Calculated properties

When a barium monovacancy (VBa) in orthorhombic Ba5Se4S (Immm) (2a (0, 0, 0)) is calculated with r2SCAN+rVV10 with HSE06 band edges (remark: further charges may be stable), the 300 K emission peak width (FWHM) for capture of a CBM electron by the -1 charge state is 0.34 eV.
When a manganese atom occupying a molybdenum lattice site (MnMo) in orthorhombic aluminum molybdate (on the 8d position, fractional coordinates 0.15, 0.1, 0.38) is calculated with r2SCAN with HSE06 band edges, the emission FWHM at 300 K for hole capture in charge state -1 is 0.66 eV.